Crystal & Symmetry & Theory & Result \\
\hline
orthorhombic Sr$_{2}$Au$_{3}$Ga & Pmm2, orthorhombic & DFT (PBEsol) & unit-cell volume (6 atoms) 146.2 Å³ \\
tetragonal SeO$_{2}$ (selenium dioxide) & P4$_{1}$2$_{1}$2, tetragonal & SevenNet-0 (machine-learned potential) & volume of the unit cell 195.5 Å³; number of formula units Z 4 \\
hexagonal MnPtAl & P6$_{3}$/mmc, hexagonal & r2SCAN meta-GGA & cell volume V (Z = 2) 89.27 Å³; volume per atom 14.88 Å³ \\
orthorhombic Cu$_{5}$Ga & Cmmm, orthorhombic & DFT (PBEsol) & volume of the unit cell 141.5 Å³; number of atoms in the cell 12; volume per atom 11.79 Å³ \\
rhombohedral Ge$_{2}$C$_{3}$ & R3m, rhombohedral & DFT-LDA & cell volume (hexagonal axes) 320.3 Å³; number of atoms in the cell 30 \\
orthorhombic PdSn$_{4}$ & Ccce, orthorhombic & PET-OMAD-S (machine-learned potential) & unit-cell volume 469.5 Å³; number of atoms in the cell 20 \\
orthorhombic K$_{3}$NaSe$_{4}$ & Immm, orthorhombic & r²SCAN+rVV10 & unit cell volume 513.9 Å³; number of formula units Z 2; volume per atom 32.12 Å³ \\
tetragonal Ni$_{4}$FeO$_{5}$ & I4/m, tetragonal & r²SCAN+U & cell volume 187.2 Å³; number of formula units Z 2 \\